DFT results

Ni7Si8 (space group P2/m) / DFT (r2SCAN) / cell volume V 183.2 Å³ / number of atoms in the cell 15
NaCrGe2O6 (space group C2/c) / DFT (r2SCAN) / cell volume V 457.2 Å³ / number of formula units Z 4
quartz-type boron phosphate / PBE+D3 / cell volume V 175.5 Å³ / number of atoms in the cell 18
Ti2NbFe3C (titanium niobium iron carbide) (space group I4_1/amd) / DFT (r2SCAN) / cell volume V 728.0 Å³ / number of atoms in the cell 56
Nb2S3Se (space group P3m1) / GFN1-xTB (tight binding) / cell volume V 98.94 Å³ / number of atoms in the cell 6 / volume per atom 16.49 Å³
LaNbO4 (space group I41/amd) / HISS / cell volume V 392.0 Å³ / number of atoms in the cell 24 / volume per atom 16.33 Å³
AgTlTe (space group Pnma) / PET-OMAD-S (machine-learned potential) / cell volume V (Z = 4) 322.8 Å³
tungsten tetrachloride (WCl4) (space group C2/m) / DFT (PBE) / cell volume V 589.6 Å³ / number of atoms in the cell 20
SrAu2SnSe4 (strontium gold tin selenide) (space group I222) / DFT (r2SCAN) / cell volume V (Z = 2) 460.2 Å³
HfZrPtS6 (space group P3m1) / r2SCAN+D3(BJ) / cell volume V 190.7 Å³ / number of atoms in the cell 9
Y-Co-Ag compound YCo3Ag3 (space group P4/nmm) / DFT (r2SCAN) / cell volume V (70 atoms) 1139 Å³
V6PdSb (vanadium palladium antimonide) (space group Pm-3) / MACE-MPA-0 (machine-learned potential) / cell volume V (Z = 1) 115.1 Å³ / volume per atom 14.38 Å³
niobium arsenide (NbAs) (space group P6_3/mmc) / DFT (r2SCAN) / cell volume V 70.32 Å³ / number of atoms in the cell 4
Si3CO8 (space group C2) / SevenNet-0+D3(BJ) (machine-learned potential) / cell volume V 278.9 Å³ / number of formula units Z 2 / volume per atom 11.62 Å³
Hf2TiS2Se4 (space group P3m1) / r2SCAN+D3(BJ) / cell volume V 208.7 Å³ / number of atoms in the cell 9
HfFe2Si2 (hafnium iron silicide) (space group Pbcm) / DFT (r2SCAN) / cell volume V (20 atoms) 263.0 Å³
Cu4Mg3Fe2Al8Te20 (space group I-42m) / DFT (r2SCAN) / cell volume V (Z = 2) 2225 Å³
Ag2P3 (silver phosphide) (space group C2/m) / DFT (r2SCAN) / cell volume V (20 atoms) 391.4 Å³ / volume per atom 19.57 Å³
Y-Mn-Al compound YMnAl (space group P4/nmm) / PET-OMat-S (machine-learned potential) / cell volume V (Z = 2) 122.7 Å³
BeVCrO4 (space group P21/c) / PBE+U / cell volume V 271.6 Å³ / number of atoms in the cell 28
CrV3P4 (chromium vanadium phosphide) (space group Pm) / hybrid DFT (HSE06) / cell volume V (8 atoms) 100.8 Å³
CdZnGe4O10 (space group Amm2) / DFT (PBEsol) / cell volume V (32 atoms) 361.5 Å³
Ge7SiO16 (space group Pmmm) / DFT (r2SCAN) / cell volume V 218.6 Å³ / number of formula units Z 1
SrPd2AsGe (space group I4mm) / DFT (r2SCAN) / cell volume V 198.3 Å³ / number of formula units Z 2 / volume per atom 19.83 Å³
VO2 (space group Imma) / SevenNet-l3i5 (machine-learned potential) / cell volume V 200.7 Å³ / number of formula units Z 4 / volume per atom 16.73 Å³
Pt2Cu (space group R-3m) / MEAM (force field) / cell volume V (hexagonal axes, 9 atoms) 128.3 Å³
Zn2Ti3O8 (space group P63mc) / hybrid DFT (HSE06) / cell volume V (Z = 2) 283.9 Å³
HgZn5S3Se3 (space group P3m1) / PBEsol+D3 / cell volume V (12 atoms) 259.3 Å³
In6AsP5 (space group P31m) / PET-OMat-S+D3(BJ) (machine-learned potential) / cell volume V (Z = 1) 312.4 Å³
rutile hafnium oxide / MACE-MPA-0+D3(BJ) (machine-learned potential) / cell volume V (Z = 2) 75.44 Å³
Ca-Pd-Au compound Ca2PdAu3 (space group Pmm2) / DFT (r2SCAN) / cell volume V (Z = 1) 132.7 Å³ / volume per atom 22.11 Å³
Zr-Pt-Ni-Pd compound Zr4Pt2NiPd (space group Pm) / PET-MAD-S 1.6 (machine-learned potential) / cell volume V 148.5 Å³ / number of formula units Z 1